Computed values

r2SCAN predicts that Bi2 La1 Li3 in P-3m1 has a magnetic moment of 0.00 μB per formula unit. r2SCAN predicts that Cs1 O7 Sc1 V2 in R3m has a total magnetic moment per formula unit of 0.00 μB. HSE06 gives Cs2MgS2 in Ibam a total spin moment per formula unit of 0.00 μB. r2SCAN gives In1 Mg1 S4 Ti1 in Imma a total magnetic moment of 0.00 μB per formula unit.